At the HSE06 level, a (3 1 2̄)-oriented Ge₅Te₄Se surface in C2/m (top layer Ge₅Te₄Se, then Ge₅Te₄Se, from the bulk band edges) shows an E_vac − E_CBM of 3.75 eV. At the HSE06 level, a (1 1 0)-oriented BaAs₂O₆ surface in C2/c (top layer O, then Ba, from the bulk band edges) shows an E_vac − E_CBM of 2.31 eV. At the HSE06 level, the (010) surface of Cd2HgS3 in Cmc21 (3.6 Å film) shows an E_vac − E_CBM of 3.60 eV. According to HSE06, the (010) surface of orthorhombic CsCaI3 in Pnma (ending in CsI over I, from the bulk band edges) has an E_vac − E_CBM of 0.81 eV.